DFT results

When C6H10CdN4O8S2 (P21/c) is calculated with r2SCAN+rVV10, the volume of the unit cell (Z = 2) is 634.9 Å³.